InCo₂La₂ (Pbam) / r2SCAN / volume: 23.6 Å³/atom
GaIn₃P₂Sb₂ (R3m) / rev-vdW-DF2 / volume: 29.7 Å³/atom